First-principles data

compound, method, electron ionization threshold E_th [eV]
"1.7 µm, 1×10¹⁵ cm⁻³ doped Ga₂AsP layer", golden-rule ionisation rates on PBE orbitals with energies matched to HSE06, 3.38